Calculations on rock-salt PbSe (Fm-3m) with SevenNet-0 (machine-learned potential) yield a conventional cell volume (8 atoms) of 241.0 Å³.

Calculations on VZn$_2$Al$_8$ (C2/m) with r²SCAN yield a conventional cell volume (Z = 2) of 339.0 Å³ and a volume per atom of 15.41 Å³.

With r2SCAN+rVV10, we obtain for Tl$_5$InTe$_3$ (P31m) a conventional cell volume (9 atoms) of 306.0 Å³.

With rev-vdW-DF2, we obtain for ordered W$_{0.75}$Mo$_{0.25}$SeTe (Pm) a conventional cell volume (12 atoms) of 289.2 Å³ and a volume per atom of 24.10 Å³.